Computed values

## VCoNiZn [P4mm]
r2SCAN + SOC results
spin magnetisation: 0.52 T

## YFe11Si [C2/m, No. 12]
r2SCAN + SOC results
spin magnetisation: 1.88 T

## Ti4MnGa3 [Pmm2, No. 25]
r2SCAN + SOC results
spin magnetisation: 0.16 T

## Cs2MnI2Br4 [I4/mmm, No. 139]
r2SCAN + SOC results
spin magnetisation: 0.11 T

## ScZrFeNi [P4mm]
r2SCAN + SOC results
spin magnetisation: 0.15 T

## Mn3Ni2Si [Fd-3m, No. 227]
r2SCAN + SOC results
spin magnetisation: 0.64 T

## ScMnRhPd [F-43m, No. 216]
r2SCAN + SOC results
spin magnetisation: 0.84 T

## CoIn2Sn [Cmcm, No. 63]
r2SCAN + SOC results
spin magnetisation: 0.08 T